Simulation summary

Calculations on SbAsS3 (P21) with r2SCAN+rVV10 yield a volume of the unit cell of 263.0 Å³ and a number of atoms in the cell of 10.

Calculations on NaBa4Sb3O (I4/mcm) with DFT (PBEsol) yield a volume of the unit cell (Z = 4) of 1231 Å³.

With r2SCAN+rVV10, we obtain for C16H12N2S4 (P-1) a volume of the unit cell of 762.3 Å³, a number of atoms in the cell of 68 and a volume per atom of 11.21 Å³.

With r2SCAN meta-GGA, we obtain for Ga2Cu5Au (I4/mmm) a volume of the unit cell of 209.0 Å³ and a number of formula units Z of 2.

Calculations on PtNb (P4/mmm) with DFT (PBEsol) yield a volume of the unit cell (Z = 1) of 31.66 Å³.

With DFT (PBEsol), we obtain for AlAuZr (F-43m) a volume of the unit cell (Z = 4) of 244.5 Å³.

Calculations on VAlTe4 (I-4) with DFT (PBEsol) yield a volume of the unit cell (12 atoms) of 372.0 Å³.

Calculations on SrP (Immm) with vdW-DF3-opt2 yield a volume of the unit cell of 235.9 Å³, a number of formula units Z of 4 and a volume per atom of 29.49 Å³.

With r2SCAN meta-GGA, we obtain for SnMg8 (I4/mmm) a volume of the unit cell of 406.3 Å³ and a number of formula units Z of 2.

Calculations on GeO2 (I4_1/amd) with MACE-MPA-0 (machine-learned potential) yield a volume of the unit cell of 256.4 Å³, a number of atoms in the cell of 12 and a volume per atom of 21.37 Å³.

With PET-MAD-S 1.6 (machine-learned potential), we obtain for scheelite-type VScO4 (I4_1/a) a volume of the unit cell of 251.0 Å³ and a number of formula units Z of 4.

Calculations on CsHg2F3 (P4/mmm) with r2SCAN meta-GGA yield a volume of the unit cell of 137.7 Å³ and a number of formula units Z of 1.

With rev-vdW-DF2, we obtain for SiGe5C2 (P3m1) a volume of the unit cell (8 atoms) of 132.5 Å³ and a volume per atom of 16.57 Å³.

Calculations on SnW2S6 (P3m1) with rev-vdW-DF2 yield a volume of the unit cell of 174.1 Å³, a number of formula units Z of 1 and a volume per atom of 19.34 Å³.

Calculations on C20H13Br2P (P-1) with HSE06+D3 yield a volume of the unit cell (Z = 2) of 857.0 Å³ and a volume per atom of 11.90 Å³.

With HSE06 hybrid DFT, we obtain for Ni8PtPd (P4/m) (remark: doubtful: it relaxed to a cell whose proportions differ from the given one's by over 8%) a volume of the unit cell of 123.4 Å³ and a number of atoms in the cell of 10.

With DFT (PBEsol), we obtain for AgIn2Sn (R3m) a volume of the unit cell (hexagonal axes, Z = 6) of 594.5 Å³.

Calculations on CuYSTe (R-3m) with DFT-LDA yield a volume of the unit cell (hexagonal axes, Z = 6) of 532.1 Å³ and a volume per atom of 22.17 Å³.

Calculations on CsNaSe (P42/mmc) with HSE06 hybrid DFT yield a volume of the unit cell (Z = 2) of 245.7 Å³.

Calculations on Au2Mg3Sr2 (C2/m) with r2SCAN meta-GGA yield a volume of the unit cell (Z = 2) of 368.2 Å³.

Calculations on Zn3Hg2S2Se3 (R3m) with DFT (PBEsol) yield a volume of the unit cell (hexagonal axes) of 707.5 Å³ and a number of formula units Z of 3.

Calculations on Ba4AsSe3 (I4/mmm) with r2SCAN+rVV10 yield a volume of the unit cell of 581.3 Å³ and a number of formula units Z of 2.

With r2SCAN+U+rVV10, we obtain for Ni5ZrO10B2 (Pmc2_1) a volume of the unit cell of 353.5 Å³, a number of formula units Z of 2 and a volume per atom of 9.820 Å³.

With PET-OMat-S (machine-learned potential), we obtain for TaRuBa2O6 (P4/mmm) a volume of the unit cell of 137.7 Å³ and a number of atoms in the cell of 10.